DFT results

formula  symmetry  case  method  median MFP of heat-carrying phonons [nm]  median speed of heat-carrying phonons [km/s]  median relaxation time τ of the heat carriers [ps]
VOF  P2_1  for T = 600 K  r2SCAN+U  13  3.9  3.2
Pd2GeO6  C2/m  for T = 600 K  r2SCAN+rVV10  39  4.5  8.1
SrNi3(CO3)4  R32  for T = 300 K  r2SCAN+U  7.6  2.6  2.8
AgFeO2  C2/c  for T = 300 K  r2SCAN+U  11  3.1  3.5
Al2CO  P-4m2  for T = 600 K  DFT (r2SCAN)  14  5.3  2.4
BaCuCrTe3  P2_1/m  for T = 300 K  r2SCAN+rVV10  27  1.7  14
GaCrSe3  Pnma  for T = 600 K  DFT (r2SCAN)  44  1.9  22
cinnabar (HgS)  P3221  at 300 K  r2SCAN+rVV10  15  1.1  13